First-principles data

At the HSE06 level, a defect pair of Si at the Hf position and Ta at the Hf position in orthorhombic HfO2 (space group Pca21, #29) (remark: some electrons of Si_Hf–Ta_Hf(-6) may be the host's own; Si_Hf–Ta_Hf(-6) may not be converged; the host may rearrange around Si_Hf–Ta_Hf(-6); some electrons of Ta_Hf(-4) may be the host's own) shows a binding energy (positive if they attract) (Si_Hf(-2) + Ta_Hf(-4) → Si_Hf–Ta_Hf(-6)) of -0.70 eV.